Computed values

Compound & Symmetry & System & Theory & Remark & Result \\
\hline
TiCuAl & Amm2 & - & r²SCAN & - & volume per atom 14 Å3/atom \\
LaMn7O12 & C2/m & - & r²SCAN+U & - & maximum ρλ over the transport axes 59.4 ×10⁻¹⁶ Ω m²; degree of transport spin polarisation 100 % \\
V4As3 & C2/m & - & r²SCAN & another defect is cheaper & lowest energy change on exchanging the positions of two dissimilar atoms 4.60 eV \\
Fe$_3$Ni(0001) & R$\bar{3}$m & 6.5 Å slab & GGA-PBEsol & - & density of states N(E) averaged over approximately E$_F$ ± 0.2 eV 1.085 states/eV per atom; DOS spin polarization near E$_F$ -51.78 %; largest local spin magnetic moment μ$_{spin}$ 2.887 μB \\
zinc-blende ZnS & - & diffusion of interstitial Na, singly positive & RPA+ on r²SCAN's orbitals & this method missed its lab check & activation energy for 3D migration 1.03 eV \\
Cu$_2$CdGeSe$_2$Te$_2$ & C2 & -2.4% biaxial strain parallel to (010), zero out-of-plane strain & r²SCAN & - & strain energy per atom 12.46 meV atom⁻¹; average in-plane stress (tensile positive) -3.277 GPa \\
Y2MgIn2 & P4/mbm & - & r²SCAN & - & volume per atom 27 Å3/atom \\
Al$_2$Si$_2$O$_7$ & C2/c & Al-site Ti, optimal growth conditions for forming the defect & r²SCAN with HSE06 band edges & - & defect formation energy of the +1 charge state for E$_F$ at the valence band edge -2.94 eV; defect formation energy of the -1 charge state for E$_F$ at the valence band edge 7.31 eV; defect formation energy of the -2 charge state for E$_F$ at the valence band edge 13.16 eV; defect formation energy of the -3 charge state for E$_F$ at the valence band edge 21.20 eV \\
Ba2SiSe2S2 & P21/m & - & r²SCAN+rVV10 & - & ΔE$_f$ -1.8 eV/atom \\
LaRhAl$_4$Ge$_2$ & P4/mmm & - & r²SCAN & - & reflectivity for light of wavelength 450 nm 52 %; reflectivity for light of wavelength 550 nm 53 %; reflectivity for light of wavelength 633 nm 56 %; reflectivity for light of wavelength 650 nm 57 % \\
CsCuSc2S4 & P2/m & (20-3) surface & r²SCAN+rVV10 & - & E$_{vac}$ − E$_{VBM}$ 4.1 eV \\
luzonite-type InGa$_3$As$_4$ & - & - & r²SCAN+rVV10 and r²SCAN & signs depend on the cell's orientation & piezoelectric matrix element e$_{14}$ (stress-charge form) -0.18 C/m2 \\
LiCrP$_2$S$_6$ & C2/c & - & r²SCAN+rVV10 & - & K/G 1.47; longitudinal wave velocity 4.39 km s⁻¹; v$_t$ 2.62 km s⁻¹; average speed of sound 2.90 km s⁻¹; T$_{Debye}$ 316 K; amorphous limit of the lattice thermal conductivity 0.72 W/m-K \\
Sr$_6$N$_2$Te$_3$ & I4/mmm & electrons in the conduction band & HSE06 + SOC & - & Seebeck coefficient at 300 K and a carrier concentration of 1e+18 cm⁻³ -496 μV K⁻¹; Seebeck coefficient at 300 K and a carrier concentration of 1e+19 cm⁻³ -304 μV K⁻¹; Seebeck coefficient at 300 K and a carrier concentration of 1e+20 cm⁻³ -140 μV K⁻¹; Seebeck coefficient at 300 K and a carrier concentration of 1e+21 cm⁻³ -23 μV K⁻¹ \\
Rb$_2$MgH$_4$ & Pnma & hole transport & HSE06 + SOC & - & Seebeck coefficient at 600 K and a carrier concentration of 1e+18 cm⁻³ 727 μV K⁻¹; Seebeck coefficient at 600 K and a carrier concentration of 1e+19 cm⁻³ 528 μV K⁻¹; Seebeck coefficient at 600 K and a carrier concentration of 1e+20 cm⁻³ 331 μV K⁻¹; Seebeck coefficient at 600 K and a carrier concentration of 1e+21 cm⁻³ 138 μV K⁻¹ \\
CsCeCoSe$_3$ & Cmcm & - & r²SCAN+rVV10 & - & Co quadrupolar coupling constant C$_Q$ (absolute value) 11.3 MHz; highest Co NQR frequency 2.19 MHz \\